Computed values

thortveitite-type Ca2As2O7 [C2/m]
functional: an independent-particle absorption spectrum (r2SCAN, shifted to G0W0's gap)
Δn(230 nm): 0.018
real part of the complex refractive index at 230 nm: 1.74
computed absorption onset relative to the band gap: 0.05 eV